wurtzite CdTe in P63mc; r2SCAN+rVV10; mass-specific heat capacity at room temperature 0.203 kJ/(kg K)
Ni8Sn in No. 139, -3% biaxial strain in the (001) plane; r2SCAN+SOC; electronic DOS in a window of about ±0.2 eV centered on the Fermi energy 1.081 states/eV per atom; largest single-site spin moment (m_max) 0.547 Bohr magnetons; highest atom-resolved orbital moment mL in absolute value 0.031 Bohr magnetons
BaCu4Zn9 in No. 140; r2SCAN meta-GGA; DOS at the Fermi level 0.42 per eV per atom
Rh2Sn3S3 in No. 148; r2SCAN meta-GGA; convex hull distance ΔE_hull 0.0 meV per atom; cohesive energy 4.33 eV per atom; volumetric mass density 6.55 g/cm³; SOC-corrected formation energy -0.633 eV per atom